We ran r2SCAN+rVV10 on monoclinic Cr2GeTe3 (P21/m) (remark: the magnetic order is undecided) and found that its net magnetization is 1.06 μB/atom.